First-principles data

[HSE06] orthorhombic AlPO4 [Cmmm, orthorhombic]: volume of the unit cell = 95.69 Å³, number of atoms in the cell = 12
[PET-OMat-S (machine-learned potential)] monoclinic ScOF: volume of the unit cell = 141.4 Å³, number of formula units Z = 4
[rev-vdW-DF2] 1T-WS2: volume of the unit cell = 53.60 Å³, number of formula units Z = 1
[r2SCAN+rVV10] triclinic TcCCl7 [P-1, triclinic]: volume of the unit cell = 422.3 Å³, number of formula units Z = 2
[r2SCAN+rVV10] tetragonal RhNi2Sn [P4/mmm, tetragonal]: volume of the unit cell (4 atoms) = 53.74 Å³
[r²SCAN] rhombohedral FeB [R-3m, rhombohedral]: volume of the unit cell (hexagonal axes) = 106.8 Å³, number of formula units Z = 6, volume per atom = 8.900 Å³
[BLYP] orthorhombic SrHf7 [Pmm2, orthorhombic]: volume of the unit cell (Z = 1) = 199.0 Å³, volume per atom = 24.88 Å³
[r²SCAN] Pb2Cd2SeTe3 [Pmm2]: volume of the unit cell = 241.3 Å³, number of formula units Z = 1
[r²SCAN] tetragonal CaTiC [P4/nmm, tetragonal]: volume of the unit cell = 1633 Å³, number of formula units Z = 26
[PBE+D2] antifluorite Rb2Te: volume of the unit cell = 602.1 Å³, number of formula units Z = 4, volume per atom = 50.18 Å³
[HSE06] CdSn4Te5 [I4/mmm]: volume of the unit cell (20 atoms) = 626.2 Å³
[HSE06] hexagonal K3BSe3 [P6_3/m, hexagonal]: volume of the unit cell (14 atoms) = 478.0 Å³
[optB88-vdW] orthorhombic LiNb2O5 [Cmmm, orthorhombic]: volume of the unit cell = 197.7 Å³, number of formula units Z = 2
[r²SCAN] tetragonal YPt2Si2 [P4/nmm, tetragonal]: volume of the unit cell = 171.5 Å³, number of atoms in the cell = 10, volume per atom = 17.15 Å³
[r2SCAN+rVV10] trigonal Li2ZrCl6 [P-31m, trigonal]: volume of the unit cell = 192.0 Å³, number of atoms in the cell = 9
[PET-OMAD-S (machine-learned potential)] Y6Cu2Zn3Ag [I4mm]: volume of the unit cell = 515.0 Å³, number of atoms in the cell = 24
[PBE+D4] rhombohedral Bi2Te3 [R-3m, rhombohedral]: volume of the unit cell (hexagonal axes) = 504.1 Å³, number of atoms in the cell = 15, volume per atom = 33.60 Å³
[r2SCANh] tetragonal K2Ce(PO4)2 [I4_1/amd, tetragonal]: volume of the unit cell = 825.2 Å³, number of atoms in the cell = 52
[optB86b-vdW] Cs2PdBi2 [Cmce]: volume of the unit cell = 737.6 Å³, number of atoms in the cell = 20, volume per atom = 36.88 Å³
[MACE-MPA-0 (machine-learned potential)] tetragonal Ta4WC4 [I4/m, tetragonal]: volume of the unit cell = 215.6 Å³, number of atoms in the cell = 18
[GGA-PBEsol] cubic WCu12 [Im-3, cubic]: volume of the unit cell (Z = 2) = 321.2 Å³, volume per atom = 12.35 Å³
[r²SCAN] Nowotny–Juza LiZnAs: volume of the unit cell (Z = 4) = 205.9 Å³
[vdW-DF3-opt2] Ca2ScNbO6 [R-3]: volume of the unit cell (hexagonal axes, 30 atoms) = 371.0 Å³, volume per atom = 12.37 Å³
[r²SCAN] monoclinic SrCuNiF6 [C2, monoclinic]: volume of the unit cell (Z = 2) = 251.1 Å³